Simulation summary

ZnPd₆La₂ [P-3m1], neutral V_Pd center, 27-atom cell / HSE06 / electronic density of states near the Fermi level (within about 0.4 eV): 0.211 states/eV per atom
Ga₆CoLa [P4/mmm], neutral La_Co center, 32-atom cell / HSE06 / electronic density of states near the Fermi level (within about 0.4 eV): 0.326 states/eV per atom
Bi₂SnGa₂ [I4/mmm], Sb_Bi center, 1 in 10 / LDA / electronic density of states near the Fermi level (within about 0.4 eV): 0.535 states/eV per atom
Co₈Mn₄VTa₃ [Pm-3m], +1% biaxial strain in the (111) plane / PBEsol / electronic density of states near the Fermi level (within about 0.4 eV): 0.775 states/eV per atom / spin polarization near E_F: 23.61 % / maximum local spin moment: 3.242 μ_B / E(ε) − E(0): 3.092 meV per atom / mean biaxial stress (tension positive): 4.003 GPa